Calculated properties

We ran r2SCAN on V2CP MAX phase and found that its root mean square electron velocity on the Fermi surface is 0.43 ×10⁶ m/s, its logarithmic average phonon frequency ω_log is 36 meV, its λ-weighted rms phonon frequency √⟨ω²⟩ is 43 meV, its EPC constant λ × second moment of the phonon energy ⟨ω²⟩ is 660 meV², its phonon energy ħω where cumulative λ(ω) reaches λ/2 is 34 meV and its maximum phonon energy is 82 meV. When hP12-tungsten diboride is calculated with r2SCAN, the root mean square electron velocity on the Fermi surface is 0.71 ×10⁶ m/s, the logarithmic average phonon frequency ω_log is 30 meV, the λ-weighted rms phonon frequency √⟨ω²⟩ is 47 meV, the EPC constant λ × second moment of the phonon energy ⟨ω²⟩ is 790 meV², the phonon energy ħω where cumulative λ(ω) reaches λ/2 is 21 meV and the maximum phonon energy is 120 meV.